First-principles data

Ca3PdAl3Ge2 (space group P-62m) by HSE06 hybrid DFT => conventional cell volume (Z = 1) 184.3 Å³
Cu$_{2}$Ga$_{2}$S$_{2}$Se$_{3}$Zn (space group Cm, monoclinic) by r2SCAN meta-GGA => conventional cell volume (Z = 2) 413.4 Å³
CsKO$_{3}$Sn$_{2}$ (space group R$\bar{3}$m, rhombohedral) by r2SCAN+rVV10 => cell volume (hexagonal axes, 21 atoms) 495.0 Å³
LiCu3 (space group Pm-3m) by r2SCAN meta-GGA => volume of the conventional unit cell (Z = 1) 46.78 Å³, volume per atom 11.70 Å³